First-principles data

orthorhombic platinum digermanide (No. 58) was studied in r2SCAN, where its ratio of the two largest principal plasma energies (smaller/larger) equals 0.75, its flat-surface absorptance averaged over the solar spectrum equals 50 %, its daylight transmittance at a film thickness of 10 nm equals 28 %, its negative of the ratio of the real to the imaginary part of the permittivity at 633 nm equals 0.00, its reflectance at 633 nm equals 41 % and its reflectance difference between polarizations at 633 nm equals 11 points.

rhombohedral TaV3Ru4 (No. 166) was studied in r2SCAN, where its shortest V–Ru distance equals 2.54 Å and its shortest Ta–Ru distance equals 2.60 Å.

monoclinic Li3ZrCl7 (No. 8) was studied in r2SCAN+rVV10, where its CBM effective mass equals 6.70 mₑ.

Within r2SCAN, tetragonal AgHgF4 (No. 140) (T/K = 300) is found to have a frequency ω at which the normalized cumulative κL reaches 50% of 39 cm-1 and a frequency ω at which the normalized cumulative κL reaches 90% of 203 cm-1.

Within r2SCAN, orthorhombic Nb3GaC (No. 63) is found to have an electron–phonon coupling constant λ of 0.51, a percentage of the electron-phonon coupling constant λ from the three lowest branches of 24 %, a Tc of 1.7 K, an anisotropic superconducting transition temperature of 2.1 K, a McMillan superconducting critical temperature of 2.0 K and a superconducting transition temperature from the Allen–Dynes formula of 2.0 K.

monoclinic tungsten triselenide (No. 14) was studied in PET-MAD-S 1.6 (machine-learned potential) (remark: doubtful), where its softest optical mode frequency at q = 0 (negative if unstable) equals 21.90 cm-1.

Within r2SCAN, Ni3B (Cmcm) is found to have a bulk modulus of 242 GPa.

triclinic Na3MnTi2S6 (No. 2) was studied in r2SCAN, where its formation enthalpy equals -1.48 eV atom⁻¹.